DFT results

Calculations on FePdAu2 (P4/mmm) with DFT (r2SCAN) yield an absorption cross section per particle volume (C_abs/V) for a small sphere immersed in water, 400 to 700 nm of 16 μm²/μm³ and an absorption cross section per particle volume (C_abs/V) for a small sphere immersed in water, 700 to 1350 nm of 4.4 μm²/μm³.

Calculations on intermetallic MgAu₅Al (P4/mmm, #123) with DFT (r2SCAN) yield an absorption cross section per particle volume (C_abs/V) for a small sphere immersed in water, 400 to 700 nm of 20 μm²/μm³ and an absorption cross section per particle volume (C_abs/V) for a small sphere immersed in water, 700 to 1350 nm of 1.9 μm²/μm³.

Calculations on intermetallic Zr₃Pd₂ZnAl₃ (P-62m, #189) with DFT (r2SCAN) yield an absorption cross section per particle volume (C_abs/V) for a small sphere immersed in water, 400 to 700 nm of 15 μm²/μm³ and an absorption cross section per particle volume (C_abs/V) for a small sphere immersed in water, 700 to 1350 nm of 3.8 μm²/μm³.

With DFT (r2SCAN), we obtain for GeSiTi₄ (P4/mcc, #124) an absorption cross section per particle volume (C_abs/V) for a small sphere immersed in water, 400 to 700 nm of 15 μm²/μm³ and an absorption cross section per particle volume (C_abs/V) for a small sphere immersed in water, 700 to 1350 nm of 5.1 μm²/μm³.

Calculations on BaAu2Zn2In (P-3m1) with DFT (r2SCAN) yield an absorption cross section per particle volume (C_abs/V) for a small sphere immersed in water, 400 to 700 nm of 14 μm²/μm³ and an absorption cross section per particle volume (C_abs/V) for a small sphere immersed in water, 700 to 1350 nm of 3.3 μm²/μm³.

Calculations on AgBiO₃ (silver bismuthate) (C2/m, #12) with DFT (r2SCAN) yield an absorption cross section per particle volume (C_abs/V) for a small sphere immersed in water, 400 to 700 nm of 14 μm²/μm³ and an absorption cross section per particle volume (C_abs/V) for a small sphere immersed in water, 700 to 1350 nm of 5.2 μm²/μm³.

With DFT (r2SCAN), we obtain for HfAs₂ (hafnium diarsenide) (I4/mcm, #140) an absorption cross section per particle volume (C_abs/V) for a small sphere immersed in water, 400 to 700 nm of 7.5 μm²/μm³ and an absorption cross section per particle volume (C_abs/V) for a small sphere immersed in water, 700 to 1350 nm of 3.3 μm²/μm³.

Calculations on intermetallic MnNi₂Rh (I-4m2, #119) with DFT (r2SCAN) yield an absorption cross section per particle volume (C_abs/V) for a small sphere immersed in water, 400 to 700 nm of 11 μm²/μm³ and an absorption cross section per particle volume (C_abs/V) for a small sphere immersed in water, 700 to 1350 nm of 3.7 μm²/μm³.